Computed values

Rh5Sc4Ta (P4/mmm) was studied in r2SCAN, where its wavelength (dip in reflectance) equals 440 nm and its reflectance (dip in reflectance) equals 32 %.
Within r2SCAN+rVV10, SrCu2Bi2 (P21/m) is found to have a wavelength (dip in reflectance) of 650 nm and a reflectance (dip in reflectance) of 43 %.
Within r2SCAN, Y2Pd9Zn (P4/mmm) is found to have a wavelength (dip in reflectance) of 620 nm and a reflectance (dip in reflectance) of 45 %.
CoFeRh (I4mm) was studied in r2SCAN, where its wavelength (dip in reflectance) equals 460 nm and its reflectance (dip in reflectance) equals 55 %.
GaGeIr2Mn2Ti2 (P-4m2) was studied in r2SCAN, where its wavelength (dip in reflectance) equals 470 nm and its reflectance (dip in reflectance) equals 45 %.
Within r2SCAN, ScSe (P6_3/mmc) is found to have a wavelength (dip in reflectance) of 460 nm and a reflectance (dip in reflectance) of 10 %.
Within r2SCAN, NiZn5 (Amm2) is found to have a wavelength (dip in reflectance) of 680 nm and a reflectance (dip in reflectance) of 55 %.
Within r2SCAN, SrRu2Zn2B (P4/mmm) is found to have a wavelength (dip in reflectance) of 610 nm and a reflectance (dip in reflectance) of 35 %.
FeSb2 (I4/mcm) was studied in r2SCAN, where its wavelength (dip in reflectance) equals 480 nm and its reflectance (dip in reflectance) equals 60 %.
IrNb2Pd2 (Immm) was studied in r2SCAN, where its wavelength (dip in reflectance) equals 490 nm and its reflectance (dip in reflectance) equals 54 %.
Ga2InY2 (P4/mbm) was studied in r2SCAN, where its wavelength (dip in reflectance) equals 400 nm and its reflectance (dip in reflectance) equals 48 %.
Ag3AlBa2In4 (P-4m2) was studied in r2SCAN, where its wavelength (dip in reflectance) equals 480 nm and its reflectance (dip in reflectance) equals 48 %.